{"compound": "NASICON-type KSn2(PO4)3", "system": "holes", "method": "HSE06 + spin-orbit coupling", "remark": "The holes are so heavy that they may hop rather than move in bands, which the calculation assumes", "Seebeck coefficient at 900 K and a carrier concentration of 1e+18 cm⁻³ [μV/K]": 871, "Seebeck coefficient at 900 K and a carrier concentration of 1e+19 cm⁻³ [μV/K]": 672, "Seebeck coefficient at 900 K and a carrier concentration of 1e+20 cm⁻³ [μV/K]": 474, "Seebeck coefficient at 900 K and a carrier concentration of 1e+21 cm⁻³ [μV/K]": 277}
{"compound": "Ni3Si", "space_group": "P6_3/mmc", "method": "r2SCAN", "B_0 [GPa]": 240}